Simulation summary

monoclinic Ca5 Mn1 O6 (C2/m) | r2SCAN+U | mean field temperature: 9.1 K | Curie Weiss temperature: -9.1 K
triclinic Br8 Cr1 Cs1 Sn2 (P-1) | r2SCAN+U+rVV10 | mean field temperature: 4.6 K | Curie Weiss temperature: -4.6 K | magnon bandwidth: 0.79 meV | fastest magnon speed: 0.85 km/s
monoclinic ferrous tetrafluoroborate (Fe(BF4)2) (C2/m) | r2SCAN+U+rVV10 | mean field temperature: 1.4 K | Curie Weiss temperature: -1.3 K | magnon bandwidth: 0.19 meV | fastest magnon speed: 0.13 km/s | slowest magnon speed: 0.01 km/s
hexagonal Fe1 Hf6 Te2 (P-62m) | r2SCAN | mean field temperature: 233 K | Curie Weiss temperature: 233 K
hexagonal Ga1 Sb2 Sc6 (P-62m) | r2SCAN | mean field temperature: 869 K | Curie Weiss temperature: 844 K | magnon bandwidth: 897 meV